Simulation summary

We ran DFT (r2SCAN) on the Cr1 Mn1 S4 Zn1(011) surface (Imma) (outermost layer Cr, subsurface Zn and, on the other side, outermost layer Zn, subsurface 3 S) and found that its average surface energy is 0.91 J m⁻² and its average isotropic surface stress (positive = tensile) is -0.3 N/m.
We ran r2SCAN+U on B1 Ni3 O5 (P2/m) and found that its saturation magnetisation μ_0M_s is 0.71 T and its spin polarization at EF is 100 %.
We ran r2SCAN+U on Ac4 Fe1 Ni3 O12 (P-1) and found that its resistivity–mean free path product along the worst axis is 55.6 ×10⁻¹⁶ Ω m² and its degree of transport spin polarisation is 100 %.
When the point defect V_O[0] (site 1 of 6) in Mg1 O8 Sn3 Zn1 (Cm) (26-atom cell, from the pure elements) is calculated with DFT (PBEsol), the formation energy E_f is 3.93 eV.
When p-type transport in Ba1 Mg2 Se3 (Immm) is calculated with HSE06+SOC, the (PF/τ)_max (300 K) is 14 ×10¹⁰ W/(m K² s), the (PF/τ)_max (600 K) is 36 ×10¹⁰ W/(m K² s) and the (PF/τ)_max (900 K) is 57 ×10¹⁰ W/(m K² s).
We ran r2SCAN+rVV10 on S8 Sb3 Ti1 (R-3m) and found that its 400–700 nm absorption cross section per volume of a sphere in water in the small-particle limit is 7.7 μm²/μm³ and its 700–1350 nm absorption cross section per volume of a sphere in water in the small-particle limit is 11 μm²/μm³.
We ran DFT (r2SCAN) on the point defect Be_Al in corundum (aluminum(III) oxide) and found that its (2+/+) thermodynamic transition level above the valence band edge is -0.24 eV, its (+/0) thermodynamic transition level above the valence band edge is 0.20 eV and its (0/−) thermodynamic transition level above the valence band edge is 0.55 eV.
We ran r2SCAN with HSE06 band edges on the point defect Y_i in yttrium oxide fluoride (Pnma) (in the growth that favours it most) and found that its formation energy in the +3 charge state with the Fermi level at the valence band maximum is -8.20 eV, its formation energy in the +2 charge state with the Fermi level at the valence band maximum is -4.16 eV, its formation energy in the +1 charge state with the Fermi level at the valence band maximum is 0.29 eV, its formation energy in the 0 charge state with the Fermi level at the valence band maximum is 5.81 eV and its formation energy in the -1 charge state with the Fermi level at the valence band maximum is 11.74 eV.